First-principles data

Compound & Symmetry & Theory & Remark & Result \\
\hline
NaMoGa$_2$F$_6$ & #225 & PBEsol+SOC & - & largest local magnetic moment (spin contribution) 2.478 μB; largest magnitude of the atomic orbital moment μ$_L$ 0.075 μB \\
InMnVH$_6$ & #149 & HSE06 & doubtful & largest local magnetic moment (spin contribution) 2.254 μB \\
Pb$_2$MnO$_3$ & #164 & PBEsol & - & largest local magnetic moment (spin contribution) 3.275 μB \\
Tl$_2$ReCl$_6$ & #225 & LDA & not the ground state & largest local magnetic moment (spin contribution) 2.056 μB \\